At the DFT-r2SCAN level, Nb2ReRh [Fm-3m] shows a magnetization M of 0.00 Bohr magnetons per atom.
At the HSEsol level, AsP3 [R3m] shows a magnetization M of 0.00 Bohr magnetons per atom.
At the DFT-r2SCAN level, FeTe2 [Pa-3] shows a magnetization M of 0.00 Bohr magnetons per atom.
According to DFT-HSE06, Mg6SiN2Se [P4/mmm] has a magnetization M of 0.00 Bohr magnetons per atom.